First-principles data

- Al2Sc [P63/mmc, no. 194]: r2SCAN PDOS(E_F) of scandium 3d orbitals per eV per atom of Sc 1.03, PDOS(E_F) of aluminum 3p orbitals per eV per atom of Al 0.23
- Cu3Pd4 [R-3m, no. 166]: r2SCAN PDOS(E_F) of palladium 4d orbitals per eV per atom of Pd 0.91, PDOS(E_F) of copper 3d orbitals per eV per atom of Cu 0.27
- Ir4NiRh [P4/mmm, no. 123]: r2SCAN PDOS(E_F) of nickel 3d orbitals per eV per atom of Ni 0.93, PDOS(E_F) of rhodium 4d orbitals per eV per atom of Rh 0.85, PDOS(E_F) of iridium 5d orbitals per eV per atom of Ir 0.91
- InNTi4 [Cmcm, no. 63]: r2SCAN PDOS(E_F) of titanium 3d orbitals per eV per atom of Ti 0.81, PDOS(E_F) of indium 5s orbitals per eV per atom of In 0.010, PDOS(E_F) of indium 5p orbitals per eV per atom of In 0.12, PDOS(E_F) of nitrogen 2p orbitals per eV per atom of N 0.047